Simulation summary

r²SCAN run on zirconium cadmium lead boride (Zr5Cd2PbB8) [P3m1, trigonal] finished: Wulff-averaged surface energy = 1.05 J m⁻², percentage of total facet area from the dominant form in the equilibrium morphology = 68 %, degree of flatness of the equilibrium particle shape = 3.97, elongation ratio of the Wulff shape = 1, sphericity of the Wulff shape = 0.67, 5 nm particle formation energy = -0.646 eV atom⁻¹
r²SCAN run on GeNa2O24P6Sb2Sr [C2/c, monoclinic] finished: Wulff-averaged surface energy = 0.74 J m⁻², degree of flatness of the equilibrium particle shape = 2.07, elongation ratio of the Wulff shape = 1.21, 5 nm particle formation energy = -2.177 eV atom⁻¹
r²SCAN+rVV10 run on B3O6Sb [P2_12_12_1, orthorhombic] finished: Wulff-averaged surface energy = 0.40 J m⁻², percentage of total facet area from the dominant form in the equilibrium morphology = 62 %, degree of flatness of the equilibrium particle shape = 1.02, elongation ratio of the Wulff shape = 2.09, sphericity of the Wulff shape = 0.82, 5 nm particle formation energy = -2.207 eV atom⁻¹
r²SCAN run on BBaLiO3 [P2_13, cubic] finished: Wulff-averaged surface energy = 0.54 J m⁻², percentage of total facet area from the dominant form in the equilibrium morphology = 64 %, degree of flatness of the equilibrium particle shape = 1, elongation ratio of the Wulff shape = 1, sphericity of the Wulff shape = 0.90, 5 nm particle formation energy = -2.708 eV atom⁻¹
r²SCAN run on BO6Sc3 [Pnma, orthorhombic] finished: Wulff-averaged surface energy = 1.229 J m⁻², percentage of total facet area from the dominant form in the equilibrium morphology = 60 %, degree of flatness of the equilibrium particle shape = 1, elongation ratio of the Wulff shape = 1.13, sphericity of the Wulff shape = 0.92, 5 nm particle formation energy = -3.425 eV atom⁻¹
r²SCAN run on ruthenium niobium oxide (RuNbO4) [Cmmm, orthorhombic] finished: Wulff-averaged surface energy = 1.16 J m⁻², percentage of total facet area from the dominant form in the equilibrium morphology = 26 %, degree of flatness of the equilibrium particle shape = 1.37, elongation ratio of the Wulff shape = 1, sphericity of the Wulff shape = 0.92, 5 nm particle formation energy = -1.928 eV atom⁻¹
r²SCAN run on zirconium tantalum sulfide (ZrTa8S) [P4/nmm, tetragonal] finished: Wulff-averaged surface energy = 0.36 J m⁻², percentage of total facet area from the dominant form in the equilibrium morphology = 89 %, degree of flatness of the equilibrium particle shape = 15.51, elongation ratio of the Wulff shape = 1, sphericity of the Wulff shape = 0.35
r²SCAN run on yttrium zirconium nitride (YZr2N3) [C2/m, monoclinic] finished: Wulff-averaged surface energy = 1.447 J m⁻², degree of flatness of the equilibrium particle shape = 1, elongation ratio of the Wulff shape = 1, sphericity of the Wulff shape = 0.81, 5 nm particle formation energy = -1.778 eV atom⁻¹
r²SCAN run on CLiNb2O2 [P-3m1, trigonal] finished: Wulff-averaged surface energy = 1.15 J m⁻², percentage of total facet area from the dominant form in the equilibrium morphology = 66 %, degree of flatness of the equilibrium particle shape = 1.64, elongation ratio of the Wulff shape = 1, sphericity of the Wulff shape = 0.82, 5 nm particle formation energy = -1.763 eV atom⁻¹
r²SCAN+rVV10 run on CsLi2O4SiTl [Ima2, orthorhombic] finished: Wulff-averaged surface energy = 0.36 J m⁻², percentage of total facet area from the dominant form in the equilibrium morphology = 34 %, degree of flatness of the equilibrium particle shape = 1, 5 nm particle formation energy = -2.153 eV atom⁻¹
PBEsol run on Na-Sc-Ir-Au compound NaSc5Ir4Au2 [P4/mmm, tetragonal] finished: Wulff-averaged surface energy = 1.09 J m⁻², percentage of total facet area from the dominant form in the equilibrium morphology = 53 %, degree of flatness of the equilibrium particle shape = 2.45, elongation ratio of the Wulff shape = 1, sphericity of the Wulff shape = 0.79, 5 nm particle formation energy = -0.674 eV atom⁻¹
r²SCAN run on chromium rhodium telluride (CrRhTe2) [P-3m1, trigonal] finished: Wulff-averaged surface energy = 0.50 J m⁻², percentage of total facet area from the dominant form in the equilibrium morphology = 39 %, degree of flatness of the equilibrium particle shape = 1, elongation ratio of the Wulff shape = 1.02, sphericity of the Wulff shape = 0.94, 5 nm particle formation energy = -0.236 eV atom⁻¹